Calculated properties

At the r²SCAN level, ScRh5 in Cmmm, #65 shows a B_0 of 224 GPa.